Computed values

crystal & symmetry & case & theory & remark & barrier to splitting adsorbed CH4 in r2SCAN [eV] & barrier to splitting gaseous CH4 in r2SCAN [eV] & transition-state energy for splitting CH4 in r2SCAN [eV] \\
\hline
cubic Y$_{5}$Mg$_{24}$ & I$\bar{4}$3m & (110) slab & r²SCAN & on (110), next to Y & 0.96 & 0.729 & 0.73 \\